First-principles data

When ReBe2 [P63/mmc] is calculated with r2SCAN meta-GGA, the shear modulus is 191 GPa, the Young's modulus is 458 GPa, the Poisson ratio is 0.20, the density is 11.6 g/cm³, the hydrostatic bulk modulus is 255 GPa and the universal anisotropy index is 0.00. In the lab, ReBe2 (P63/mmc) shows a density of 11.632 g/cm³ (X-ray density). We ran r2SCAN meta-GGA on C15 ZrZn2 [Fd-3m] and found that its shear modulus is 73.0 GPa, its Young's modulus is 180 GPa, its Poisson ratio is 0.24, its density is 7.42 g/cm³, its hydrostatic bulk modulus is 113 GPa and its universal anisotropy index is 0.01. Experimentally, it has a density of 7.16 g/cm³ (cubic). We ran r2SCAN meta-GGA on zircon-type LuVO4 [I41/amd] and found that its shear modulus is 58 GPa and its Young's modulus is 155 GPa. We ran r2SCAN+U+rVV10 on CuMn₂O₆ [P3̄1m, No. 162] and found that its shear modulus is 79 GPa and its Young's modulus is 206 GPa. When Au₂GeZr [P4/mmm, No. 123] is calculated with r2SCAN meta-GGA, the shear modulus is 39.3 GPa, the Young's modulus is 107 GPa, the Poisson ratio is 0.37, the density is 12.6 g/cm³, the hydrostatic bulk modulus is 130 GPa and the universal anisotropy index is 1.8. We ran r2SCAN meta-GGA on CoSe₂Zr₆ [P6̄2m, No. 189] and found that its shear modulus is 70.9 GPa, its Young's modulus is 180 GPa, its Poisson ratio is 0.27, its density is 7.29 g/cm³, its hydrostatic bulk modulus is 128 GPa and its universal anisotropy index is 0.04. When Cu₂Pt₃ [R3̄m, No. 166] is calculated with r2SCAN meta-GGA, the shear modulus is 77.5 GPa, the Young's modulus is 209 GPa, the Poisson ratio is 0.35, the density is 16.9 g/cm³, the hydrostatic bulk modulus is 227 GPa and the universal anisotropy index is 0.93. We ran r2SCAN meta-GGA on Ag₂LaMg₄ [Cmmm, No. 65] and found that its shear modulus is 19.3 GPa, its Young's modulus is 51.4 GPa, its Poisson ratio is 0.33, its density is 4.54 g/cm³, its hydrostatic bulk modulus is 50.4 GPa and its universal anisotropy index is 1.6. We ran r2SCAN+rVV10 on Ag2HgGeTe4 [I-4] and found that its shear modulus is 14 GPa and its Young's modulus is 37 GPa. We ran r2SCAN meta-GGA on Be₃Ta [R3̄m, No. 166] and found that its shear modulus is 151 GPa, its Young's modulus is 349 GPa, its Poisson ratio is 0.16, its density is 8.32 g/cm³, its hydrostatic bulk modulus is 170 GPa and its universal anisotropy index is 0.03. Experiment gives it a density of 8.345 g/cm³ (X-ray density). When AuDyPb [F4̄3m, No. 216] is calculated with r2SCAN meta-GGA, the shear modulus is 39.8 GPa, the Young's modulus is 103 GPa, the Poisson ratio is 0.29, the density is 12.1 g/cm³, the hydrostatic bulk modulus is 82.3 GPa and the universal anisotropy index is 0.10. We ran r2SCAN+rVV10 on Mg3Te2Se [Cc] and found that its shear modulus is 14.4 GPa, its Young's modulus is 38.8 GPa, its Poisson ratio is 0.35, its density is 3.67 g/cm³, its hydrostatic bulk modulus is 42.3 GPa and its universal anisotropy index is 1.1.